Calculated properties

| crystal | symmetry | system | method | remark | result | experiment |
|---|---|---|---|---|---|---|
| PdSb on a β-Ga2O3(100) substrate | - | - | DFT-r2SCAN | - | interface energy 1.26 J/m² | - |
| Sn(100) on InGaAs2(100) [zincblende (110)] | - | - | r2SCAN+rVV10 | this method failed a lab check: work of separation | work of separation W_sep 0.711 J/m² | - |
| TaMnP | Pnma, #62 | - | DFT-r2SCAN | - | average atomic basin volume of tantalum from Bader analysis 13.5 Å3; average atomic basin volume of manganese from Bader analysis 10.5 Å3; average atomic basin volume of phosphorus from Bader analysis 15.8 Å3 | - |
| Cd3HgS2Se2 | Pmm2, #25 | - | DFT-HSE06 | - | calculated energy band gap 1.22 eV | - |
| gamma′-TaCo3 | - | W(Ta), 1 in 8 | DFT (LDA) | - | near-Fermi-level density of states (DOS, window half-width ≈ 0.4 eV) 1.068 states/eV per atom | - |
| TiSiO4 | F-43m, #216 | - | DFT-r2SCAN | - | shear elastic modulus 27.7 GPa; E-modulus 77.1 GPa; Poisson's ratio (μ) 0.39; ρ 1.89 g/cm^3; bulk modulus 121 GPa; universal elastic anisotropy index 0.61 | - |
| MgMoO4·H2O | P-1 | Li on Mg's site | r2SCAN with HSE06 band edges | - | 0–0 transition energy for electron capture starting from charge state 0 3.72 eV; relaxation energy for electron capture in charge state 0 2.30 eV; average phonon energy for electron capture in charge state 0 100 meV; HR factor S, lower limit (e⁻ capture, charge state 0) 22.9; classical electron capture barrier for charge state 0 0.22 eV; photoluminescence peak energy for radiative recombination of a conduction-band electron with the defect in charge state 0 1.42 eV | - |
| CrSiF6·4H2O | P21/c | - | r2SCAN+U+rVV10 | - | number of electrons in occupied 3d states per Cr atom 4.3; Cr 3d-band center vs. VBM (occupied states) -1.56 eV; number of electrons in occupied 1s states per H atom 0.3; H 1s-band center vs. VBM (occupied states) -9.87 eV; number of electrons in occupied 3p states per Si atom 0.6; Si 3p-band center vs. VBM (occupied states) -8.56 eV | - |
| eta-Ti4Cu2O | - | - | DFT-r2SCAN | - | Vzz(Cu) -0.03 ×10²¹ V/m²; Vzz(O) 0.45 ×10²¹ V/m²; quadrupole asymmetry parameter for oxygen 0.00; absolute value of eQV_zz/h at the oxygen nucleus 0.276 MHz; max. NQR freq. (O) 0.083 MHz | - |
| In4Al3P6Sb | R3m, #160 | - | DFT-HSE06 | - | average volume per atom 24.6 Å³ per atom | - |
| C10H22Cl4N2Pt | P21/c | - | r2SCAN+rVV10 | - | number of electrons in occupied 2p states per N atom 3.6; N 2p-band center vs. VBM (occupied states) -8.21 eV; number of electrons in occupied 1s states per H atom 0.7; H 1s-band center vs. VBM (occupied states) -5.92 eV; number of electrons in occupied 5d states per Pt atom 8.6; Pt 5d-band center vs. VBM (occupied states) -1.56 eV | - |
| YZnSn | P63/mmc, #194 | - | DFT-r2SCAN | - | averaged Y self-IFC 98 N/m; averaged Zn self-IFC 92 N/m; averaged Sn self-IFC 121 N/m | - |
| KBa3Bi3SnO12 | R-3m, #166 | - | r2SCAN+rVV10 | - | ρ 7.51 g/cm^3; decomposition energy ΔEd (compound minus competing phases) 13 meV/atom; cohesion energy 4.66 eV atom⁻¹; DOS at the Fermi level 0.07 per eV per atom | - |
| SiO2 | Ama2 | - | DFT-r2SCAN | - | ΔEf -3.01 eV atom⁻¹ | SiO2 (phase not stated): formation enthalpy -910.9 kJ/mol (298 K) |
| BaBiBS4 | C2/m, #12 | Ho(Bi) | DFT-HSE06 | 4f levels left out | (0/2+) transition level above the valence band 1.09 eV; (0/2+) transition level below the conduction band 1.70 eV | - |
| CaC2 | I4/mmm, #139 | (001) face, outermost layer C, subsurface Ca, from the bulk band edges | DFT-r2SCAN | - | surface ionisation energy 6.21 eV | - |
| K2UHfN4 | P2/m, #10 | - | DFT-r2SCAN | - | m* of holes at 2° from the a-axis 0.77 m_0; b-axis hole effective mass 0.92 m_0; m* of holes at 2° from the normal to (001) 3.9 m_0 | - |
| NiSnS | Pca21, #29 | - | DFT-r2SCAN | - | shear elastic modulus 64.8 GPa; E-modulus 162 GPa; Poisson's ratio (μ) 0.25; ρ 6.81 g/cm^3; bulk modulus 109 GPa; universal elastic anisotropy index 0.28 | - |
| Ge0.633Sn0.367 | Fd-3m, #227 | random solid solution | DFT-r2SCAN | - | ΔEf 0.06 eV atom⁻¹ | - |
| RhPtCu2 | C2/m, #12 | - | DFT-r2SCAN | - | elastic tensor component C46 11.7 GPa | - |
| RbMnCoAs2 | I-4m2 | - | DFT-r2SCAN | - | net magnetization 0.12 T; spin polarisation at the Fermi level 18 % | - |
| MoSe2(0001) on BaMg2Sb2(0001) | - | - | r2SCAN+rVV10 | - | work of separation W_sep 0.40 J/m²; shortest nearest-neighbour distance across the interface 2.93 Å; interface dipole (ID) 0.09 eV | - |
| Ti2O2(PO4) | C2/m, #12 | - | r2SCAN+U | - | calculated smallest valence-to-conduction band separation at the same k-point 1.29 eV | - |
| GeSiCl | P-3m1 | - | r2SCAN+rVV10 | - | n-type DOS effective mass 3.3 m_0; 300 K effective density of conduction-band states NC 1.5e+20 cm^-3; E_CB2 − E_CB1 0.35 eV; hole effective mass 0.54 m_0; valence band DOS mass 1.4 m_0; NV (300 K) 4.1e+19 cm^-3 | - |